Computed values

AM05 predicts that a neutral As vacancy (site 2 of 5) in Ga6Al2P3As5 (Pm) (32-atom cell) has a calculated gap between the highest occupied and lowest unoccupied levels of 0.000 eV.
HSE gives a neutral Cl-on-Li antisite in RbLiCl2 (Cmcm) (48-atom cell) a calculated gap between the highest occupied and lowest unoccupied levels of 3.231 eV.
HSE predicts that S(P) (site 1 of 5) in Ga6Al2P5Sb3 (R3m, No. 160) (20% S) has a calculated gap between the highest occupied and lowest unoccupied levels of 0.000 eV.
GGA-PBEsol gives neutral F(i) in In3PAs2 (P63mc, No. 186) (36-atom cell) a calculated gap between the highest occupied and lowest unoccupied levels of 0.000 eV.
HSE gives F(O) in Sr5Bi2O2 (P4/mmm, No. 123) (1 in 8) a calculated gap between the highest occupied and lowest unoccupied levels of 0.000 eV.
r2SCAN+SOC gives neutral V(N) (site 2 of 3) in Ga2NP (Cm, No. 8) (24-atom cell) a calculated gap between the highest occupied and lowest unoccupied levels of 0.000 eV.
optPBE-vdW gives S substituting for P in Ga4Al2N5P (Cm) (1 in 6) a calculated gap between the highest occupied and lowest unoccupied levels of 0.000 eV.